Simulation summary

GaSr3P3 in Cmce; r2SCAN+rVV10; energy above hull 0.0 meV/atom; cohesive energy 3.98 eV/atom; density 3.82 g/cm³
CdBa3Ge2O8 in P-3m1; r2SCAN; energy above hull 10 meV/atom; cohesive energy 5.12 eV/atom; density 5.95 g/cm³
Cs2TiF6 in P-3m1; r2SCAN; energy above hull 0.0 meV/atom; cohesive energy 4.81 eV/atom; density 4.28 g/cm³; vs expt.: density = 4.1 g/cm³
TiAlYO5 in Pbam; r2SCAN; energy above hull 0.0 meV/atom; cohesive energy 6.89 eV/atom; density 4.63 g/cm³
V2O8S in Pnma; r2SCAN+rVV10; energy above hull 84 meV/atom; cohesive energy 5.25 eV/atom; density 2.98 g/cm³
C6H9IO4 in P212121; r2SCAN+rVV10; energy above hull 263 meV/atom; cohesive energy 4.41 eV/atom; density 2.45 g/cm³; formation energy with spin-orbit coupling -0.405 eV/atom
LiSmW2O8 in P-1; r2SCAN (remark: 4f levels left out); energy above hull 0.0 meV/atom; density 7.11 g/cm³; formation energy with spin-orbit coupling -2.715 eV/atom
PbLiClF2 in Cmcm; r2SCAN; energy above hull 63 meV/atom; cohesive energy 3.92 eV/atom; density 5.41 g/cm³; formation energy with spin-orbit coupling -2.353 eV/atom
Zn2Ca2Sr5 in Cmce; r2SCAN; energy above hull 74 meV/atom; cohesive energy 1.82 eV/atom; density 2.84 g/cm³
C12H14FeN2O2S2 in P-1; r2SCAN+rVV10; energy above hull 211 meV/atom; cohesive energy 4.77 eV/atom; density 1.73 g/cm³
A-type Ho2O3; r2SCAN (remark: 4f levels left out); energy above hull 52 meV/atom; density 9.51 g/cm³; vs expt.: Ho2O3 (cubic, Ia-3): density = 8.41 g/cm³ (theoretical density)
Ni2Ag5F12 in C2/m; r2SCAN+U; energy above hull 31 meV/atom; density 5.59 g/cm³
HgAgNa2F8 in P-1; r2SCAN; energy above hull 17 meV/atom; cohesive energy 2.92 eV/atom; density 5.11 g/cm³; formation energy with spin-orbit coupling -1.887 eV/atom
Gd(SeO3)F in P-1; r2SCAN; energy above hull 26 meV/atom; cohesive energy 5.17 eV/atom; density 4.93 g/cm³
NbGd3O4S3 in Pna21; r2SCAN; energy above hull 0.0 meV/atom; cohesive energy 6.47 eV/atom; density 6.68 g/cm³
UCs4Cl7 in C2/m; r2SCAN+U; energy above hull 52 meV/atom; density 3.51 g/cm³
Co3Ti3Te2O16 in Cm; r2SCAN+U; energy above hull 124 meV/atom; density 4.95 g/cm³; formation energy with spin-orbit coupling -1.864 eV/atom
PuCa2Cs3O6 in C2/m; r2SCAN+U; energy above hull 22 meV/atom; density 6.08 g/cm³
CaAl2Se4 in Cccm; r2SCAN+rVV10; energy above hull 6 meV/atom; cohesive energy 4.32 eV/atom; density 3.90 g/cm³
CoZnBa2O2Te2 in P3m1; r2SCAN+rVV10; energy above hull 59 meV/atom; cohesive energy 4.46 eV/atom; density 5.68 g/cm³; formation energy with spin-orbit coupling -1.723 eV/atom
C13H9CuN3O3S2 in P-1; r2SCAN+rVV10; energy above hull 279 meV/atom; cohesive energy 5.11 eV/atom; density 1.91 g/cm³
EuSrI4 in P2/m; r2SCAN+rVV10; energy above hull 14 meV/atom; cohesive energy 3.58 eV/atom; density 4.64 g/cm³; formation energy with spin-orbit coupling -1.865 eV/atom
ordered NiI1.5Cl0.5 in C2/m; r2SCAN+U+rVV10; energy above hull 31 meV/atom; density 5.19 g/cm³; formation energy with spin-orbit coupling -0.428 eV/atom
MoK3F7 in Cm; r2SCAN+U; energy above hull 0.0 meV/atom; density 3.02 g/cm³